First-principles data

Task: estimate the hybrid DFT (HSE06) result for Y<sub>4</sub>CS<sub>3</sub> (space group I4/mmm).
Answer: lowest optical phonon frequency at Γ (imaginary shown as negative) 94.71 cm⁻¹

Task: estimate the SevenNet-l3i5 (machine-learned potential) result for Zr<sub>3</sub>Sb<sub>2</sub>O<sub>3</sub> (space group Cmcm) (remark: doubtful: it relaxed to a cell whose proportions differ from the given one's by over 8%).
Answer: lowest optical phonon frequency at Γ (imaginary shown as negative) -78.40 cm⁻¹

Q: What does MACE-MPA-0+D3(BJ) (machine-learned potential) give for Ga<sub>6</sub>Se<sub>5</sub>S (space group P3m1) (at p = 1.5 GPa)?
A: The lowest optical phonon frequency at Γ (imaginary shown as negative) is 17.08 cm⁻¹.

Task: estimate the DFT (PBEsol) result for AgBC<sub>4</sub>N<sub>4</sub> (space group P-43m) (uniaxial strain ε = -1% along [001]).
Answer: lowest optical phonon frequency at Γ (imaginary shown as negative) 53.51 cm⁻¹, direction-averaged optical dielectric constant 2.634, polarization-averaged long-wavelength refractive index 1.623 and birefringence (n<sub>e</sub> − n<sub>o</sub>) -0.007

Q: What does PET-OMat-S (machine-learned potential) give for CoNiAl2 (space group Pmc21)?
A: The lowest optical phonon frequency at Γ (imaginary shown as negative) is 73.58 cm⁻¹.

Q: What does SevenNet-l3i5 (machine-learned potential) give for Ba<sub>2</sub>Mg<sub>3</sub>Ag (space group R-3m)?
A: The lowest optical phonon frequency at Γ (imaginary shown as negative) is 38.72 cm⁻¹.

Task: estimate the DFT (PBEsol) result for ordered Hf<sub>0.5</sub>Zr<sub>0.5</sub>GeO<sub>4</sub> (space group Cm) (at p = 5 GPa).
Answer: lowest optical phonon frequency at Γ (imaginary shown as negative) 86.49 cm⁻¹, direction-averaged optical dielectric constant 4.219 and polarization-averaged long-wavelength refractive index 2.054

Task: estimate the DFT (r2SCAN) result for Mn<sub>2</sub>FeCo (space group Pmm2) (at p = 4 GPa).
Answer: lowest optical phonon frequency at Γ (imaginary shown as negative) 169.8 cm⁻¹

Task: estimate the HISS result for WC-type MoP.
Answer: lowest optical phonon frequency at Γ (imaginary shown as negative) 434.0 cm⁻¹

Q: What does DFT (r2SCAN) give for MgScCu<sub>4</sub> (space group F-43m)?
A: The lowest optical phonon frequency at Γ (imaginary shown as negative) is 119.3 cm⁻¹.

Task: estimate the DFT (PBEsol) result for ZnB2O4 (space group C2/c, #15).
Answer: lowest optical phonon frequency at Γ (imaginary shown as negative) 127.8 cm⁻¹

Task: estimate the MACE-MPA-0 (machine-learned potential) result for Pb<sub>3</sub>HgSe<sub>3</sub>Te (space group R3m).
Answer: lowest optical phonon frequency at Γ (imaginary shown as negative) 21.52 cm⁻¹

Q: What does HISS give for CrNi (space group P4/mmm)?
A: The lowest optical phonon frequency at Γ (imaginary shown as negative) is 179.9 cm⁻¹.

Task: estimate the SevenNet-l3i5 (machine-learned potential) result for BaHOBr (space group P6<sub>3</sub>mc).
Answer: lowest optical phonon frequency at Γ (imaginary shown as negative) 25.68 cm⁻¹

Task: estimate the hybrid DFT (HSE06) result for TiCo<sub>2</sub>Al<sub>5</sub> (space group P2/m).
Answer: lowest optical phonon frequency at Γ (imaginary shown as negative) -83.98 cm⁻¹

Q: What does hybrid DFT (HSE06) give for ordered Cd<sub>0.25</sub>Hg<sub>0.5</sub>Zn<sub>0.25</sub>Te (space group P-4m2)?
A: The lowest optical phonon frequency at Γ (imaginary shown as negative) is 25.39 cm⁻¹.

Q: What does hybrid DFT (HSE06) give for MnCo2CuN (space group P4/mmm)?
A: The lowest optical phonon frequency at Γ (imaginary shown as negative) is 156.1 cm⁻¹.

Task: estimate the EAM (force field) result for CuAg (space group Pmmn).
Answer: lowest optical phonon frequency at Γ (imaginary shown as negative) 76.97 cm⁻¹

Task: estimate the PET-OMat-S (machine-learned potential) result for Hf<sub>2</sub>RuPd (space group Fm-3m).
Answer: lowest optical phonon frequency at Γ (imaginary shown as negative) 103.6 cm⁻¹

Task: estimate the PET-OMat-S (machine-learned potential) result for Nb<sub>2</sub>TiSiC<sub>4</sub> (space group P3m1).
Answer: lowest optical phonon frequency at Γ (imaginary shown as negative) 77.86 cm⁻¹

Task: estimate the DFT (r2SCAN) result for Ta<sub>3</sub>Nb<sub>4</sub> (space group I4/mmm) ((001) biaxial strain, ε = -2.4%).
Answer: lowest optical phonon frequency at Γ (imaginary shown as negative) 42.39 cm⁻¹

Task: estimate the SevenNet-0 (machine-learned potential) result for K<sub>2</sub>ZnGeSe<sub>4</sub> (space group P4/nbm).
Answer: lowest optical phonon frequency at Γ (imaginary shown as negative) 34.76 cm⁻¹

Q: What does DFT (PBEsol) give for Pt<sub>2</sub>NiGa (space group P4/mmm)?
A: The lowest optical phonon frequency at Γ (imaginary shown as negative) is 73.34 cm⁻¹.

Task: estimate the DFT (r2SCAN) result for HfPdCuSi<sub>2</sub> (space group I-4m2).
Answer: lowest optical phonon frequency at Γ (imaginary shown as negative) 101.9 cm⁻¹